crystal & space group & theory & remark & second-order elastic constant C11 [GPa] & second-order elastic constant C12 [GPa] & second-order elastic constant C13 [GPa] & second-order elastic constant C33 [GPa] & second-order elastic constant C44 [GPa] & second-order elastic constant C66 [GPa] \\
\hline
inverse spinel NiFe2O4 & Imma & BEEF-vdW & in the model cell's axes, which needn't be the real crystal's & 260 & 107 & 124 & 232 & 67.1 & 51.5 \\